DFT results

## Ho3AlC in Pm-3m, at: R
PBEsol, harmonic results
ratio of the lowest phonon gap's upper edge to its lower (1 if there is no gap) by PBEsol: 1.36
zero-point energy by PBEsol: 34.3 meV per atom
vibrational entropy at 298 K by PBEsol: 177.5 J/(mol K)
harmonic heat capacity at 298 K by PBEsol: 114.0 J/(mol K)
lowest phonon at R (negative if imaginary) by PBEsol: 24 cm⁻¹

## orthorhombic RbLa2CuTeSe3 in No. 63, element: Rb
PBEsol, harmonic results
ratio of the lowest phonon gap's upper edge to its lower (1 if there is no gap) by PBEsol: 1
zero-point energy by PBEsol: 20.3 meV per atom
vibrational entropy at 298 K by PBEsol: 352.0 J/(mol K)
mean frequency of Rb's vibrations by PBEsol: 64 cm⁻¹
mean force constant of Rb by PBEsol: 22 N/m
root-mean-square displacement of Rb along one axis at 0 K by PBEsol: 0.0568 Å

## tetragonal BaGa2Se4 in No. 97, element: Ba
PBEsol, harmonic results
ratio of the lowest phonon gap's upper edge to its lower (1 if there is no gap) by PBEsol: 1.15
zero-point energy by PBEsol: 25.6 meV per atom
vibrational entropy at 298 K by PBEsol: 281.4 J/(mol K)
harmonic heat capacity at 298 K by PBEsol: 166.6 J/(mol K)
mean frequency of Ba's vibrations by PBEsol: 78 cm⁻¹
root-mean-square displacement of Ba along one axis at 298 K by PBEsol: 0.127 Å

## orthorhombic LiMnCrO4 in No. 74
PBEsol, harmonic results
ratio of the lowest phonon gap's upper edge to its lower (1 if there is no gap) by PBEsol: 1
zero-point energy by PBEsol: 77.4 meV per atom
vibrational entropy at 298 K by PBEsol: 98.0 J/(mol K)

## monoclinic Li2CaMgCl6 in No. 15
PBEsol, harmonic results
ratio of the lowest phonon gap's upper edge to its lower (1 if there is no gap) by PBEsol: 1.03
zero-point energy by PBEsol: 35.5 meV per atom
vibrational entropy at 298 K by PBEsol: 327 J/(mol K)

## CaC2-type barium peroxide (BaO2)
PBEsol, harmonic results
ratio of the lowest phonon gap's upper edge to its lower (1 if there is no gap) by PBEsol: 2.62
zero-point energy by PBEsol: 45.5 meV per atom
vibrational entropy at 298 K by PBEsol: 92.4 J/(mol K)
harmonic heat capacity at 298 K by PBEsol: 64.8 J/(mol K)
observed: standard entropy = 22.25 cal/(mol K) (298 K), heat capacity = 66.9 J/(mol K) (298 K)

## rhombohedral K4BaBi2 in No. 160, element: Ba
PBEsol, harmonic results
ratio of the lowest phonon gap's upper edge to its lower (1 if there is no gap) by PBEsol: 1
zero-point energy by PBEsol: 14.2 meV per atom
vibrational entropy at 298 K by PBEsol: 373.1 J/(mol K)
harmonic heat capacity at 298 K by PBEsol: 172.2 J/(mol K)
mean frequency of Ba's vibrations by PBEsol: 63 cm⁻¹
root-mean-square displacement of Ba along one axis at 298 K by PBEsol: 0.159 Å

## hexagonal Zr6NiAl2 in No. 189
PBEsol, harmonic results
ratio of the lowest phonon gap's upper edge to its lower (1 if there is no gap) by PBEsol: 1.06
zero-point energy by PBEsol: 30.9 meV per atom
vibrational entropy at 298 K by PBEsol: 304.2 J/(mol K)
harmonic heat capacity at 298 K by PBEsol: 211.5 J/(mol K)

## rhombohedral Y2NbBe4S in No. 166, element: Be
PBEsol, harmonic results
ratio of the lowest phonon gap's upper edge to its lower (1 if there is no gap) by PBEsol: 1.35
zero-point energy by PBEsol: 62.1 meV per atom
vibrational entropy at 298 K by PBEsol: 159.2 J/(mol K)
mean frequency of Be's vibrations by PBEsol: 476 cm⁻¹
mean force constant of Be by PBEsol: 125 N/m
root-mean-square displacement of Be along one axis at 0 K by PBEsol: 0.0649 Å

## trigonal La2U2O9 in No. 164
PBEsol, harmonic results
ratio of the lowest phonon gap's upper edge to its lower (1 if there is no gap) by PBEsol: 1
zero-point energy by PBEsol: 57.1 meV per atom
vibrational entropy at 298 K by PBEsol: 287 J/(mol K)
harmonic heat capacity at 298 K by PBEsol: 264 J/(mol K)

## 3R-CuRhO2, element: Cu
PBEsol, harmonic results
ratio of the lowest phonon gap's upper edge to its lower (1 if there is no gap) by PBEsol: 1.26
zero-point energy by PBEsol: 68.7 meV per atom
vibrational entropy at 298 K by PBEsol: 80.0 J/(mol K)
mean frequency of Cu's vibrations by PBEsol: 163 cm⁻¹
mean force constant of Cu by PBEsol: 171 N/m
root-mean-square displacement of Cu along one axis at 0 K by PBEsol: 0.0495 Å

## Tl2MgSnTe4 in I-42m, element: Tl
PBEsol, harmonic results
ratio of the lowest phonon gap's upper edge to its lower (1 if there is no gap) by PBEsol: 1.09
zero-point energy by PBEsol: 17.0 meV per atom
vibrational entropy at 298 K by PBEsol: 416.8 J/(mol K)
mean frequency of Tl's vibrations by PBEsol: 38 cm⁻¹
mean force constant of Tl by PBEsol: 20 N/m
root-mean-square displacement of Tl along one axis at 0 K by PBEsol: 0.0503 Å

## cubic TiAuGa in No. 216, element: Au
PBEsol, harmonic results
ratio of the lowest phonon gap's upper edge to its lower (1 if there is no gap) by PBEsol: 1.1
zero-point energy by PBEsol: 32.0 meV per atom
vibrational entropy at 298 K by PBEsol: 99.0 J/(mol K)
mean frequency of Au's vibrations by PBEsol: 116 cm⁻¹
mean force constant of Au by PBEsol: 193 N/m
root-mean-square displacement of Au along one axis at 0 K by PBEsol: 0.0301 Å

## tetragonal Be4Al3B4 in No. 139
PBEsol, harmonic results
ratio of the lowest phonon gap's upper edge to its lower (1 if there is no gap) by PBEsol: 1.23
zero-point energy by PBEsol: 86.1 meV per atom
vibrational entropy at 298 K by PBEsol: 129 J/(mol K)

## BaAlGe in P63/mmc
PBEsol, harmonic results
ratio of the lowest phonon gap's upper edge to its lower (1 if there is no gap) by PBEsol: 1.58
zero-point energy by PBEsol: 27.3 meV per atom
vibrational entropy at 298 K by PBEsol: 118.8 J/(mol K)

## cubic CaScTcH6 in No. 216, element: Sc
PBEsol, harmonic results
ratio of the lowest phonon gap's upper edge to its lower (1 if there is no gap) by PBEsol: 1.24
zero-point energy by PBEsol: 136.3 meV per atom
vibrational entropy at 298 K by PBEsol: 112.5 J/(mol K)
harmonic heat capacity at 298 K by PBEsol: 117.0 J/(mol K)
mean frequency of Sc's vibrations by PBEsol: 181 cm⁻¹
root-mean-square displacement of Sc along one axis at 298 K by PBEsol: 0.086 Å

## LiPd2Si in Fm-3m
PBEsol, harmonic results
ratio of the lowest phonon gap's upper edge to its lower (1 if there is no gap) by PBEsol: 1.51
zero-point energy by PBEsol: 43.1 meV per atom
vibrational entropy at 298 K by PBEsol: 114.8 J/(mol K)

## RbAsCl6 in R-3, element: Rb
PBEsol, harmonic results
ratio of the lowest phonon gap's upper edge to its lower (1 if there is no gap) by PBEsol: 1.18
zero-point energy by PBEsol: 29.4 meV per atom
vibrational entropy at 298 K by PBEsol: 321.6 J/(mol K)
harmonic heat capacity at 298 K by PBEsol: 187.2 J/(mol K)
mean frequency of Rb's vibrations by PBEsol: 48 cm⁻¹

## tetragonal BiZnO2I in No. 99
PBEsol, harmonic results
ratio of the lowest phonon gap's upper edge to its lower (1 if there is no gap) by PBEsol: 1
zero-point energy by PBEsol: 40.3 meV per atom
vibrational entropy at 298 K by PBEsol: 161.0 J/(mol K)
harmonic heat capacity at 298 K by PBEsol: 110.5 J/(mol K)

## tetragonal RbPb2Cl5 in No. 140
PBEsol, harmonic results
ratio of the lowest phonon gap's upper edge to its lower (1 if there is no gap) by PBEsol: 1
zero-point energy by PBEsol: 19.6 meV per atom
vibrational entropy at 298 K by PBEsol: 370.4 J/(mol K)

## ZrZnIn2 in P4/mmm, element: Zr
PBEsol, harmonic results
ratio of the lowest phonon gap's upper edge to its lower (1 if there is no gap) by PBEsol: 1
zero-point energy by PBEsol: 24.0 meV per atom
vibrational entropy at 298 K by PBEsol: 154.4 J/(mol K)
mean frequency of Zr's vibrations by PBEsol: 159 cm⁻¹
mean force constant of Zr by PBEsol: 147 N/m
root-mean-square displacement of Zr along one axis at 0 K by PBEsol: 0.0362 Å

## beta-BaCu2S2, element: Cu
PBEsol, harmonic results
ratio of the lowest phonon gap's upper edge to its lower (1 if there is no gap) by PBEsol: 1.22
zero-point energy by PBEsol: 27.8 meV per atom
vibrational entropy at 298 K by PBEsol: 188.0 J/(mol K)
harmonic heat capacity at 298 K by PBEsol: 118.0 J/(mol K)
mean frequency of Cu's vibrations by PBEsol: 107 cm⁻¹
root-mean-square displacement of Cu along one axis at 298 K by PBEsol: 0.122 Å

## hexagonal Ti3B4Sb in No. 187, element: Sb
PBEsol, harmonic results
ratio of the lowest phonon gap's upper edge to its lower (1 if there is no gap) by PBEsol: 1.36
zero-point energy by PBEsol: 81.6 meV per atom
vibrational entropy at 298 K by PBEsol: 120.0 J/(mol K)
mean frequency of Sb's vibrations by PBEsol: 140 cm⁻¹
mean force constant of Sb by PBEsol: 156 N/m
root-mean-square displacement of Sb along one axis at 0 K by PBEsol: 0.0329 Å

## tetragonal KTlBr2 in No. 123, element: Tl
PBEsol, harmonic results
ratio of the lowest phonon gap's upper edge to its lower (1 if there is no gap) by PBEsol: 1
zero-point energy by PBEsol: 12.8 meV per atom
vibrational entropy at 298 K by PBEsol: 221.2 J/(mol K)
harmonic heat capacity at 298 K by PBEsol: 98.8 J/(mol K)
mean frequency of Tl's vibrations by PBEsol: 37 cm⁻¹
root-mean-square displacement of Tl along one axis at 298 K by PBEsol: 0.208 Å